{"compound": "Be₃(PO₄)₂·2H₂O", "space_group": "C2/c, No. 15", "method": "DFT-r2SCAN", "highest polar longitudinal optical phonon frequency [cm^-1]": 3685}
{"compound": "AuSnS₂", "space_group": "R-3m, No. 166", "method": "r2SCAN+rVV10", "DOS at the Fermi level (SOC included) [per eV per atom]": 0.42}
{"compound": "KNaRhF6", "space_group": "P312", "method": "r2SCAN shifted to the HSE06 gap", "n(0)": 1.51, "high-frequency dielectric constant ε∞": 2.27, "index of refraction n for 589 nm light": 1.54, "birefringence in the long-wavelength limit": 0.024, "birefringence value (Δn) at λ = 589 nm": 0.041, "energy at which direct absorption first reaches 1 per micrometre [eV]": 2.44}
{"compound": "CoTcO₄Br", "space_group": "P-1, No. 2", "method": "r2SCAN+U+rVV10", "Vzz at the Co nucleus [×10²¹ V/m²]": -7.82, "cobalt electric field gradient (EFG) asymmetry parameter": 0.51, "size of the Co NMR quadrupolar coupling CQ [MHz]": 79.4, "highest pure quadrupole resonance frequency of cobalt [MHz]": 16.6, "Vzz at the Tc nucleus [×10²¹ V/m²]": -2.96, "technetium electric field gradient (EFG) asymmetry parameter": 0.53}
{"compound": "Nb5S2", "space_group": "I4/mmm", "method": "r2SCAN+rVV10", "absorption cross section per unit volume of a small sphere in water from 400 to 700 nm [μm²/μm³]": 14, "absorption cross section per unit volume of a small sphere in water from 700 to 1350 nm [μm²/μm³]": 4.1}
{"compound": "Ca₂Pt₅Ge₃", "space_group": "Ibam, No. 72", "method": "DFT-r2SCAN", "electron occupation of the 5d subshell per platinum atom": 9.1, "Pt 5d-band center vs. EF (occupied states) [eV]": -3.74, "electron occupation of the 4s subshell per germanium atom": 1.5, "Ge 4s-band center vs. EF (occupied states) [eV]": -9.26, "electron occupation of the 4p subshell per germanium atom": 3.0, "Ge 4p-band center vs. EF (occupied states) [eV]": -4.14}
{"compound": "film of monoclinic HgCdO₂ (100) on hexagonal GaN (10-10)", "method": "r2SCAN+rVV10", "work of separation [J/m²]": 0.98, "shortest film–substrate distance [Å]": 1.47, "interface dipole [eV]": 0.54}
{"compound": "Rb₃NI", "space_group": "P-1, No. 2", "method": "r2SCAN+rVV10", "volume [Å³/atom]": 53.2}
{"compound": "SrCaZrPbO₆", "space_group": "R3, No. 146", "system": "-1.6% uniaxial strain along [1-100]", "method": "DFT-HSE06", "theoretical minimum direct energy gap [eV]": 4.097}
{"compound": "MnPd₁₄Zn", "space_group": "Amm2, No. 38", "method": "r2SCAN + SOC", "magnetic polarization J (spin only) [T]": 0.40}
{"compound": "CuMn₂O₆", "space_group": "P-31m, No. 162", "method": "r2SCAN+U+rVV10", "ρλ along the worst axis [×10⁻¹⁶ Ω m²]": 47.6, "current spin polarization [%]": 100}
{"compound": "3R-CuInO₂", "method": "DFT-HSE06", "electron complexity factor (HSE06)": 1, "HSE06 conduction-band effective mass in the light-mass direction [mₑ]": 0.44, "HSE06 electron effective mass along the heaviest direction [mₑ]": 0.53, "assured electron Fermi-surface complexity factor Nv*K* at the HSE06 level": 1, "assured HSE06 electron DOS effective mass [mₑ]": 0.46, "minimum vertical separation between the two lowest conduction bands near the CBM (HSE06, up to 5 eV) [eV]": 3.69}
{"compound": "YRu", "space_group": "Pm-3m, No. 221", "method": "OFR2", "theoretical bandgap energy [eV]": 0.00}
{"compound": "Sr₄ZnFe₃O₁₂", "space_group": "Im-3m, No. 229", "method": "r2SCAN+U", "magnetization M [μB/atom]": 0.55}
{"compound": "MoSeTe", "space_group": "Imm2, No. 44", "system": "ultrathin sheet, 2 layers", "method": "HISS", "surface EA [eV]": 3.91}
{"compound": "Ca₂Pt₃Sn₅", "space_group": "Cmc2₁, No. 36", "method": "anisotropic Eliashberg theory in r2SCAN", "Tc (anisotropic Eliashberg, r2SCAN) [K]": 0.0}
{"compound": "RbSO₂Br", "space_group": "Pmmn, No. 59", "method": "r2SCAN+rVV10", "E above hull [meV/atom]": 33, "cohesive energy per atom [eV atom⁻¹]": 3.70, "mass density [g cm⁻³]": 3.25}
{"compound": "Cu₂Te₂S", "space_group": "C2/m, No. 12", "system": "+1.5% biaxial strain in the (001) plane", "method": "DFT-HSE06", "volume [Å³/atom]": 23.1}
{"compound": "IrBi2", "space_group": "P21/c", "method": "HSE06 + SOC", "thermopower S (undoped, best-conducting direction, 300 K) [uV/K]": 60, "thermopower S (undoped, best-conducting direction, 600 K) [uV/K]": 69, "thermopower S (undoped, best-conducting direction, 900 K) [uV/K]": 42, "intrinsic thermopower along the second most conductive direction at 300 K [uV/K]": -87, "intrinsic thermopower along the second most conductive direction at 600 K [uV/K]": -52, "intrinsic thermopower along the second most conductive direction at 900 K [uV/K]": -50}
{"compound": "AlGaSb₂ (110)–Zr₅Si₃ interface", "method": "r2SCAN with HSE06 band edges", "remark": "this method failed a lab check: a barrier's change between two contacts on one III–V crystal; this method failed a lab check: a barrier's change between two nitrides or other such compounds on Si or Ge", "Ec − EF at the interface [eV]": 0.11, "EF − Ev at the interface [eV]": 0.73}
{"compound": "V₄Mo₅", "space_group": "C2/m, No. 12", "method": "DFT-r2SCAN", "remark": "metallic, and in good metals electrons carry most of the heat", "Pugh's ratio B/G": 2.75, "longitudinal wave velocity [km s⁻¹]": 6.39, "vt [km s⁻¹]": 3.16, "mean sound speed [km s⁻¹]": 3.55, "Debye temperature [K]": 433, "glass limit of κ_lat [W/m-K]": 1.2}
{"compound": "tetragonal zircon BiVO₄", "system": "O interstitial, in the growth that favours it most", "method": "r2SCAN with HSE06 band edges", "defect formation energy at mid-gap [eV]": 2.37}
{"compound": "MgSn2Se4", "space_group": "C2", "method": "r2SCAN+rVV10", "E above hull [meV/atom]": 130, "cohesive energy per atom [eV atom⁻¹]": 3.41, "mass density [g cm⁻³]": 4.66, "heat of formation with spin-orbit effects included [eV atom⁻¹]": -0.613}
{"compound": "amorphous niobium lanthanum oxide (Nb₀.₆₈La₀.₃₂O₂.₁₈)", "method": "r2SCAN+rVV10", "remark": "a learned potential made the glass", "minimum thermal conductivity at 300 K (Cahill-Pohl model) [W/m-K]": 0.78, "high-temperature limit of the Cahill-Pohl minimum thermal conductivity [W/m-K]": 0.84, "P-wave velocity VP [km s⁻¹]": 4.51, "S-wave velocity [km s⁻¹]": 2.31}